Computed values

Formula & Space group & Functional & Remark & Result \\
\hline
KAuO₂(010) (Pmmm) covered by Li₃NbO₄(100) (I-43m) & - & r2SCAN+rVV10 & - & work of separation per unit area 0.30 J m-2; shortest interatomic distance across the interface 2.76 angstrom; interfacial dipole shift 0.56 eV \\
76.7ZnO·12.8Ga₂O₃·3.5In₂O₃·7SiO₂ glass & - & r2SCAN meta-GGA & a learned potential made the glass & static dielectric constant 13.0 \\
CoMnSc2O6 & P21/c & r2SCAN+U & - & highest lattice vibrational frequency 706 cm^-1; frequency of the uppermost LO branch as q → 0 701 cm^-1; phonon band centre 374 cm^-1; first-moment Debye temperature 717 K; largest phonon band gap 0 cm^-1; E_ZPE 69.5 meV atom⁻¹ \\
Ag2CuTeSe4 & I-4 & r2SCAN+rVV10 & - & main component V_zz of the EFG tensor at Cu -2.12 ×10²¹ V/m²; η of the EFG at Cu 0.00; Cu quadrupolar coupling constant C_Q (absolute value) 11.3 MHz; highest NQR transition frequency for Cu 5.65 MHz; main component V_zz of the EFG tensor at Te 2.59 ×10²¹ V/m²; η of the EFG at Te 0.00 \\